First-principles data

* La₂Pd₂Au₃ [C2/m]: PBEsol+DMFT Sommerfeld parameter γ 6.657 mJ/(mol K²)